- NbWS4 (P2/m): vdW-DF2 cell volume 125.0 Å³, number of formula units Z 1
- mercuric sulfide (HgS) (P3m1): r²SCAN cell volume 416.9 Å³, number of formula units Z 8